delafossite YCuO₂ (space group R3̄m), C incorporated on the O sublattice by r2SCAN with HSE06 band edges → number of unpaired electrons in the +4 charge state 0.00, number of unpaired electrons in the +3 charge state 1, number of unpaired electrons in the +2 charge state 0.00, number of unpaired electrons in the 0 charge state 2, number of unpaired electrons in the -1 charge state 1, number of unpaired electrons in the -2 charge state 0.00
trigonal YSc₂N₃ (space group P3̄m1), C incorporated on the N sublattice, site multiplicity 1, Wyckoff letter b, coordinates 0, 0, 0.5 by r2SCAN with HSE06 band edges → number of unpaired electrons in the 0 charge state 1, number of unpaired electrons in the -1 charge state 0.00
monoclinic YWN₃ (space group C2/c), W self-interstitial by r2SCAN with HSE06 band edges (remark: further charges may be stable) → number of unpaired electrons in the +6 charge state 0.00, number of unpaired electrons in the +4 charge state 0.00, number of unpaired electrons in the +3 charge state 1, number of unpaired electrons in the +2 charge state 0.00, number of unpaired electrons in the +1 charge state 1, number of unpaired electrons in the 0 charge state 0.00
monoclinic Lu(SeO₃)F (space group P2₁/m), antisite F on the O sublattice, 2e Wyckoff site, (x, y, z) = (0.08, 0.25, 0.47) by r2SCAN with HSE06 band edges → number of unpaired electrons in the +1 charge state 0.00, number of unpaired electrons in the 0 charge state 1, number of unpaired electrons in the -1 charge state 0.00
MgSnAsP (space group I212121), Mg on Sn's site by r2SCAN+rVV10 with HSE06 band edges (remark: further charges may be stable) → number of unpaired electrons in the -1 charge state 1, number of unpaired electrons in the -2 charge state 0.00
rhombohedral CaZr(SO₄)₃ (space group R3c), missing Ca atom by r2SCAN with HSE06 band edges → number of unpaired electrons in the +2 charge state 0.00, number of unpaired electrons in the -1 charge state 1, number of unpaired electrons in the -2 charge state 0.00
monoclinic Ba₂Ti₄O₉F₂ (space group C2/m), antisite F on the O sublattice, 4i site at (0.12, 0, 0.35) by r2SCAN with HSE06 band edges (remark: further charges may be stable) → number of unpaired electrons in the +1 charge state 0.00, number of unpaired electrons in the 0 charge state 1
chalcopyrite CuGaTe₂, Te self-interstitial by r2SCAN+rVV10 with HSE06 band edges → number of unpaired electrons in the +1 charge state 1, number of unpaired electrons in the 0 charge state 0.00, number of unpaired electrons in the -1 charge state 1
chalcopyrite Ga₂AsP, Cr incorporated on the Ga sublattice by r2SCAN with HSE06 band edges → number of unpaired electrons in the +1 charge state 2, number of unpaired electrons in the 0 charge state 3, number of unpaired electrons in the -1 charge state 4, number of unpaired electrons in the -2 charge state 5
Ca4GeP4 (space group P42/nmc), Li on Ca's site by r2SCAN with HSE06 band edges (remark: further charges may be stable) → number of unpaired electrons in the 0 charge state 1, number of unpaired electrons in the -1 charge state 0.00
SrYF5 (space group C2/c), Mn on Y's site by r2SCAN with HSE06 band edges → number of unpaired electrons in the +4 charge state 4, number of unpaired electrons in the +1 charge state 3, number of unpaired electrons in the 0 charge state 4, number of unpaired electrons in the -1 charge state 5, number of unpaired electrons in the -2 charge state 4
hexagonal Mg₂Ti₃O₈ (space group P6₃mc), missing Ti atom by r2SCAN with HSE06 band edges → number of unpaired electrons in the +2 charge state 0.00, number of unpaired electrons in the 0 charge state 2, number of unpaired electrons in the -1 charge state 1, number of unpaired electrons in the -2 charge state 0.00, number of unpaired electrons in the -3 charge state 1, number of unpaired electrons in the -4 charge state 0.00
orthorhombic YVO₄ (space group Cmcm), Mg incorporated on the Y sublattice by r2SCAN with HSE06 band edges → number of unpaired electrons in the +1 charge state 0.00, number of unpaired electrons in the 0 charge state 1, number of unpaired electrons in the -1 charge state 0.00
orthorhombic Ca₂HfO₄ (space group Pbam), Ca self-interstitial by r2SCAN with HSE06 band edges (remark: further charges may be stable) → number of unpaired electrons in the +2 charge state 0.00, number of unpaired electrons in the +1 charge state 1, number of unpaired electrons in the 0 charge state 0.00
BiMgVO5 (space group P21/c), Mo on V's site by r2SCAN with HSE06 band edges (remark: further charges may be stable) → number of unpaired electrons in the +1 charge state 0.00, number of unpaired electrons in the 0 charge state 1
monoclinic V₂O₃(SeO₄)₂ (space group C2/c), Si incorporated on the vanadium sublattice by r2SCAN with HSE06 band edges → number of unpaired electrons in the +3 charge state 0.00, number of unpaired electrons in the +2 charge state 1, number of unpaired electrons in the +1 charge state 0.00, number of unpaired electrons in the 0 charge state 1, number of unpaired electrons in the -1 charge state 0.00
rutile MgF₂ (space group P4₂/mnm), Al incorporated on the Mg sublattice by r2SCAN with HSE06 band edges (remark: further charges may be stable) → number of unpaired electrons in the +1 charge state 0.00, number of unpaired electrons in the 0 charge state 1
orthorhombic SbO(AsO₄) (space group P2₁2₁2₁), N incorporated on the O sublattice, Wyckoff position 4a (0.19, 0.02, 0.81) by r2SCAN with HSE06 band edges (remark: further charges may be stable) → number of unpaired electrons in the 0 charge state 1, number of unpaired electrons in the -1 charge state 0.00
hexagonal Li₂O₂, H interstitial by r2SCAN with HSE06 band edges → number of unpaired electrons in the +1 charge state 0.00, number of unpaired electrons in the 0 charge state 1, number of unpaired electrons in the -1 charge state 0.00
LiN3 (space group C2/m), P on N's site, site 2d at 0 0.5 0.5 by r2SCAN with HSE06 band edges → number of unpaired electrons in the +1 charge state 1, number of unpaired electrons in the 0 charge state 0.00, number of unpaired electrons in the -1 charge state 1, number of unpaired electrons in the -2 charge state 0.00
cubic SiAs₄Se₈ (space group F4̄3m), missing As atom by r2SCAN+rVV10 with HSE06 band edges (remark: further charges may be stable) → number of unpaired electrons in the +1 charge state 0.00, number of unpaired electrons in the -1 charge state 0.00, number of unpaired electrons in the -2 charge state 1, number of unpaired electrons in the -3 charge state 0.00
tetragonal AgMg₂AlTe₄ (space group I4̄2m), vanadium incorporated on the Mg sublattice by r2SCAN+rVV10 with HSE06 band edges (remark: further charges may be stable) → number of unpaired electrons in the +1 charge state 2, number of unpaired electrons in the 0 charge state 3, number of unpaired electrons in the -1 charge state 4
orthorhombic Cd₂SiAs₄ (space group Pnma), missing As atom, Wyckoff site 4c, atomic coordinates 0.1, 0.25, 0.96 by r2SCAN with HSE06 band edges (remark: further charges may be stable) → number of unpaired electrons in the +1 charge state 0.00, number of unpaired electrons in the 0 charge state 1, number of unpaired electrons in the -1 charge state 0.00, number of unpaired electrons in the -2 charge state 1, number of unpaired electrons in the -3 charge state 0.00
AgCuGeSe3 (space group Cc), Ni on Cu's site by r2SCAN with HSE06 band edges → number of unpaired electrons in the 0 charge state 1
O1-NiO2 (space group P-3m1), O vacancy by r2SCAN+rVV10 with HSE06 band edges → number of unpaired electrons in the +1 charge state 1, number of unpaired electrons in the 0 charge state 0.00, number of unpaired electrons in the -1 charge state 1
Ag2P3 (space group C2/m), S on P's site, site 8j at 0.17 0.38 0.68 by r2SCAN with HSE06 band edges → number of unpaired electrons in the +1 charge state 0.00, number of unpaired electrons in the 0 charge state 1, number of unpaired electrons in the -1 charge state 0.00
HfZrO₄ (space group Cmmm), Cr incorporated on the Zr sublattice by r2SCAN with HSE06 band edges → number of unpaired electrons in the +2 charge state 0.00, number of unpaired electrons in the +1 charge state 1, number of unpaired electrons in the 0 charge state 2, number of unpaired electrons in the -1 charge state 3, number of unpaired electrons in the -2 charge state 4
MoO3-II (space group P21/m), Nb on Mo's site by r2SCAN+rVV10 with HSE06 band edges → number of unpaired electrons in the +2 charge state 1, number of unpaired electrons in the +1 charge state 0.00, number of unpaired electrons in the -1 charge state 0.00
orthorhombic PbO, Bi incorporated on the Pb sublattice by r2SCAN+rVV10 with HSE06 band edges (remark: further charges may be stable) → number of unpaired electrons in the +1 charge state 0.00, number of unpaired electrons in the 0 charge state 1
monoclinic Sr₂(CN₂)Cl₂ (space group C2/m), missing Sr atom by r2SCAN with HSE06 band edges → number of unpaired electrons in the +2 charge state 0.00, number of unpaired electrons in the 0 charge state 0.00, number of unpaired electrons in the -1 charge state 1, number of unpaired electrons in the -2 charge state 0.00
tetragonal NaZnP (space group P4/nmm), missing P atom by r2SCAN with HSE06 band edges (remark: further charges may be stable) → number of unpaired electrons in the +1 charge state 0.00, number of unpaired electrons in the 0 charge state 1, number of unpaired electrons in the -1 charge state 0.00
orthorhombic NaCdAs (space group Pnma), As self-interstitial by r2SCAN with HSE06 band edges (remark: further charges may be stable) → number of unpaired electrons in the +1 charge state 0.00, number of unpaired electrons in the 0 charge state 1